[PBEsol] AlGaS2Se in Cm, biaxial ε∥ = +0.5%, (100) plane: lowest optical phonon at the zone centre (negative if imaginary) = 83.69 cm⁻¹, mean electronic relative permittivity = 6.086, long-wavelength refractive index (mean over directions) = 2.467
[r²SCAN+rVV10] orthorhombic PbZrO3(001) (distorted by relaxation)/cubic Ag(100) junction (remark: an idealized interface; this method failed its lab check): inverse interface capacitance with frozen ions = 0.4 m²/F, added equivalent oxide thickness with frozen ions = 0.1 Å
[r²SCAN] Ru6Hf5Sb in Immm: reflectance (450 nm) = 47 %, reflectance (550 nm) = 48 %, reflectance (633 nm) = 50 %, reflectance (650 nm) = 51 %
[r²SCAN] Sc3As2S in P-3m1: elastic constant (C11) = 175 GPa, elastic constant (C12) = 46.6 GPa, elastic constant (C13) = 58.9 GPa, elastic constant (C33) = 163 GPa, elastic constant (C44) = 77.6 GPa, elastic constant (C14) = 16.6 GPa
[r²SCAN+U] FeAg3F8 in P1: energy above hull = 71 meV/atom, density = 4.47 g/cm³
[PBEsol+DMFT] NbAuGa in P-6m2: largest lasting moment of a d shell in the paramagnet = 0.182 μB, largest instantaneous moment of a d shell = 1.774 μB, mass enhancement of the quasiparticles = 1.158
[r²SCAN with HSE06 band edges] RuSb on an AlGaAs2(001) substrate (remark: this method failed its lab check): electron barrier = 1.10 eV, hole barrier = 0.64 eV
[r²SCAN] Rb5InPb8 in R-3m, (0001) surface, ending in half a plane of Rb over Pb, from the bulk band edges: surface electron affinity = 1.8 eV
[r²SCAN] V2IrSrO8 in P-3m1: computed band gap = 0.0 eV
[r²SCAN+U] Co2RaF6 in P-31m: sizes of spin moments (with spin-orbit coupling, Co) = 2.65 μB, net spin moment (with spin-orbit coupling) = 5.99 μB per formula unit
[r²SCAN+rVV10] C8H6BrN in P-1: hole mass (at 5° from [11−1]) = 2.1 m_e, hole mass (at 7° from [1−1−1]) = 15 m_e, hole mass (at 2° from [101]) = 44 m_e
[HISS] scandium dioxide in C2/m: computed smallest direct gap = 6.341 eV
[r²SCAN] Li2CrTi9N12 in Cmmm: shear modulus = 196 GPa, Young's modulus = 468 GPa
[LDA] Cr3Si in Pm-3n, -1% biaxial strain in the (111) plane: density of states within about 0.2 eV of the Fermi level = 0.667 states/eV per atom
[r²SCAN+rVV10] PtTa2Se7 in C2/m: mean Bader basin volume (Pt) = 17.8 Å³, mean Bader basin volume (Ta) = 12.8 Å³, mean Bader basin volume (Se) = 25.8 Å³
[HSE06] ordered zinc-blende In0.5Ga0.5As, interstitial tin diffusion, doubly positive (remark: In r2SCAN a form with the displaced host atom further from the guest, or the host further rearranged, lies up to 0.1 eV below the lowest compact form): migration barrier (within the (0 0 1) plane) = 0.94 eV
[AM05+U] SrCrF4 in I4/mcm, neutral Cr-on-Sr antisite, 24-atom cell: net spin moment of the cell = 20 μB, largest spin moment on one atom = 3.783 μB
[HSE06] SnSb12O20 in I23: computed least direct gap = 3.72 eV
[HSE06] Ti3Ba4O10 in I4/mmm: computed least direct gap = 3.34 eV, computed band gap with spin-orbit coupling = 3.23 eV
[r²SCAN+rVV10] BiEu2K2Sb in P4mm: magnetisation = 0.65 T
[r²SCAN] Na5Mg2Tl4 in P2/m: states at the Fermi level = 0.37 per eV per atom
[r²SCAN] V5Ge3 in I4/mcm, dilute Ga solute (remark: it replaces Ge; with a chemical potential of -0.61 eV for the replaced atom): heat of solution from its element = -0.58 eV
[PBEsol] GeSn6C in R3m, 2 GPa: computed band gap = 0.0 eV
[HSE06+D3] ordered ZnTe0.5Se0.5 in P-4m2: computed least direct gap = 2.03 eV, computed band gap with spin-orbit coupling = 1.78 eV, density = 5.65 g/cm³, energy above competing phases = 24 meV/atom; vs measured: ZnTe0.5Se0.5 (alloy, F-43m): band gap 2.12 eV, band gap 2.3 eV
[r²SCAN] Ga3PtCa in I4mm: net moment = 0.0 μB/atom
[r²SCAN] NbSrSbO6 in P-31c: nearest neighbours (Sb–O) = 1.99 Å, nearest neighbours (Nb–O) = 2.00 Å, nearest neighbours (Sr–O) = 2.56 Å
[r²SCAN] C14 Ni3Nb2Si: plasma frequency = 3.11 eV, rms Fermi velocity = 2.86 ×10⁵ m/s, resistivity times mean free path = 15.8 ×10⁻¹⁶ Ω m², lowest plasma frequency = 2.77 eV, highest plasma frequency = 3.69 eV, resistivity times mean free path along best axis = 11.7 ×10⁻¹⁶ Ω m²
[PBEsol] Al2AgSrSi in Imm2, (100) slab, film thickness 8.4 Å: work function = 3.8 eV
[r²SCAN+rVV10] SnI2O6F2 in P21: electrons per atom (filled shells, O 2p) = 4.9, band centre from the valence band top (filled shells, O 2p) = -2.12 eV, electrons per atom (filled shells, F 2p) = 5.6, band centre from the valence band top (filled shells, F 2p) = -2.97 eV
[r²SCAN] TlRbF2 in Pmc21: hole mass (along a) = 0.66 m_e, hole mass (along b) = 0.72 m_e, hole mass (along c) = 0.99 m_e
[HSE06] ScRu6P4 in P-6m2, neutral P vacancy (6-fold site), 33-atom cell, from the pure elements (remark: doubtful: it includes the strain energy of another functional's geometry): defect formation energy = 5.3 eV
[LAK] SnCuNi2 in P63/mmc: density of states within about 0.2 eV of the Fermi level = 0.636 states/eV per atom